Calculated properties

V₃C (Cmcm) | mBEEF (remark: doubtful: it includes the strain energy of another functional's geometry) | ΔHf: -0.39 eV/atom
F-43m SiGe(110)/I-42d CuGaSe₂(110) | HSE06 (remark: not checked against measurements) | VBO (SiGe relative to CuGaSe₂): 0.74 eV
CrCa₂N₃ (C2/c) | r²SCAN | stiffness matrix element C46: -7.1 GPa
LaCuFeO4(O2) (P1) | r2SCAN+U and HSE06 (remark: signs depend on the cell's orientation) | piezoelectric strain tensor component d21: -3.2 pC/N | piezoelectric strain tensor component d22: -2.9 pC/N | piezoelectric strain tensor component d23: 1.5 pC/N | piezoelectric strain tensor component d24: -14.5 pC/N | piezoelectric strain tensor component d25: 9.7 pC/N | piezoelectric strain tensor component d26: 2.6 pC/N
CrAu3 (P63/mmc), spins up-down-up-down | BLYP | electronic DOS in a window of about ±0.4 eV centered on the Fermi energy: 0.505 states/eV per atom | largest local magnetic moment (spin contribution): 3.940 μB | relative energy (ferromagnetic start = 0): 3.827 meV per Cr atom
Z-phase CrTaN (P4/nmm) | TPSS | electronic DOS in a window of about ±0.2 eV centered on the Fermi energy: 0.363 states/eV per atom
CaBSbO₅ (P3₁21) | HSE06 | calculated E_gap: 3.18 eV
PdTiO4 (P21/c), no spin | r²SCAN | calculated E_gap: 0.53 eV
Pt₄TiMg₃ (P4/mmm) | r²SCAN | plasma frequency ωp: 5.36 eV | Fermi velocity vF (rms): 6.70 ×10⁵ m/s | ρ0 × λ: 12.6 ×10⁻¹⁶ Ω m² | lowest free-carrier plasma energy: 4.73 eV | ωp,max: 6.43 eV | ρ × λ (best axis): 9.61 ×10⁻¹⁶ Ω m²
GaAlIn₂Zr₄ (Cmmm), (001) biaxial strain, ε∥ = +2%, ε⊥ = 0 | PET-OMat-S (machine-learned potential) | E_strained − E_unstrained: 10.76 meV per atom | average in-plane normal stress (+ tensile, − compressive): 3.948 GPa
C₁₆H₁₅AgN₄O₃S (P-1) | r2SCAN+rVV10 | stiffness matrix element C45: 2.8 GPa | stiffness matrix element C46: 0.9 GPa | stiffness matrix element C56: 0.5 GPa
BaIn6Pb2 (P4/mmm) | PBEsol | electronic DOS in a window of about ±0.2 eV centered on the Fermi energy: 0.569 states/eV per atom
ZnTlKBr₄ (P2₁/m) | r2SCAN+rVV10 shifted to the HSE06 gap | static refractive index n(0): 1.90 | optical dielectric constant: 3.61 | real part of the complex refractive index at 589 nm: 1.95 | optical anisotropy Δn in the long-wavelength limit: 0.055 | birefringence (λ = 589 nm): 0.063 | Vd: 24
CoIrZr₆ (I4/mmm) | MACE-MPA-0 (machine-learned potential) | elastic tensor component C44: 49.10 GPa | Hill-averaged Poisson ratio: 0.364 | longitudinal sound velocity vl (polycrystalline): 4.544 km s⁻¹ | S-wave velocity of the polycrystalline material: 2.100 km s⁻¹ | θD from the mean sound velocity: 258.8 K
CsOH·3H₂O (P2₁/c) | r2SCAN+rVV10 shifted to the HSE06 gap | direct optical absorption onset E_onset at 1 μm⁻¹: 6.83 eV | calculated absorption edge offset above Eg: 0.32 eV | direct optical absorption onset E_onset at 10 μm⁻¹: 7.85 eV | 589 nm absorption coefficient due to k-conserving transitions: 0.00 per μm | ideal solar cell efficiency for a 0.5 μm thick absorber with direct absorption only: 0.0 %
Cs2SrMgBi2 (P-4m2), neutral Sr vacancy, 24-atom cell | DD-r2SCANH (remark: doubtful) | calculated widest gap in the density of states around EF: 0.323 eV
Sn₂Au₃Ca₂ (R-3m) | r²SCAN | reflectance at 450 nm: 61 % | reflectance at 550 nm: 60 % | reflectance at 633 nm: 57 % | reflectance at 650 nm: 57 %
HfBa₆O₈ (Fm-3m) | r²SCAN | highest LO frequency of the IR-active modes: 460 1/cm
Pt₂Fe₄Y (P4₂/mnm) | r²SCAN | theoretical density: 10.40 g/cm^3 | E_hull (compound itself excluded from the hull): 106 meV per atom | crystal binding energy relative to isolated atoms: 5.30 eV/atom | density of states at the Fermi level: 0.41 per eV per atom
Ca2Pd2AgIn5 (P4/mbm) | r²SCAN | DOS at the Fermi level: 0.42 per eV per atom
Al₂TeS₄ (I4/m) | r²SCAN | Al c-axis RMS displacement at 298 K: 0.085 Å | root-mean-square displacement of aluminum perpendicular to the c axis at 298 K: 0.112 Å | Te c-axis RMS displacement at 298 K: 0.095 Å | root-mean-square displacement of tellurium perpendicular to the c axis at 298 K: 0.115 Å | S c-axis RMS displacement at 298 K: 0.098 Å | root-mean-square displacement of sulfur perpendicular to the c axis at 298 K: 0.109 Å
Ir₂BaGeB (I4mm) | r²SCAN | ρλ product along the least favorable axis: 29.3 ×10⁻¹⁶ Ω m²
Ni₃Au (Pm-3m) | r²SCAN (remark: without LO-TO splitting) | highest optical phonon frequency at Γ: 239 1/cm
BaRbAs₃ (C2/m) | r2SCAN+rVV10 shifted to the HSE06 gap | calculated absorption edge offset above Eg: 0.06 eV | direct optical absorption onset E_onset at 10 μm⁻¹: 2.40 eV | 589 nm absorption coefficient due to k-conserving transitions: 3.3 per μm | ideal solar cell efficiency for a 0.5 μm thick absorber with direct absorption only: 29.0 %
Y₂BaSi₂O₇F₂ (P-1) | r²SCAN | upper limit of the phonon spectrum: 1079 1/cm | highest Γ-point LO phonon wavenumber: 1079 1/cm | mean vibrational frequency: 400 1/cm | Debye temperature from the mean phonon frequency: 767 K | largest phonon band gap: 135 1/cm | zero-point vibrational energy: 74.3 meV per atom
film of P4/mbm Nb₃Si₂(110) on Cmc2₁ BaZnF₄(010) | r2SCAN+rVV10 (remark: this method failed a lab check: work of separation) | W_sep: 0.607 J m-2
GaCo₃FeTi₂Ge (Cmme) | r²SCAN | modulus of rigidity: 107 GPa | elastic modulus (E): 268 GPa
PbCu(SO4)(OH)2 (P21/m) | r2SCAN+rVV10 and HSE06 | highest LO frequency of the IR-active modes: 3574 1/cm
Cs₅P₂I (I4/mcm) | r2SCAN+rVV10 | electron band mass: 1.10 mₑ
Ge₃SbSe₆ (P2₁/m) | r2SCAN+rVV10 | nearest-neighbour bond length d(Ge–Se): 2.49 Å | nearest-neighbour bond length d(Sb–Se): 2.64 Å
Sn₇GeO₁₆ (Immm) | r²SCAN | modulus of rigidity: 101 GPa | elastic modulus (E): 261 GPa
Cd₃SiO₅ (P4/nmm), substitutional N on the O site (N_O), 8i, frac. coords. 0.25 0.56 0.3, growth conditions minimizing the defect's E_form | r2SCAN with HSE06 band edges | formation energy (EF = Eg/2): 3.45 eV